ordered TiGe1.5Si0.5 in Amm2, orthorhombic, spin-orbit: if heavy by anisotropic Eliashberg theory in r²SCAN => anisotropic Eliashberg T_c (r2SCAN, with any spin-orbit correction) 0.0 K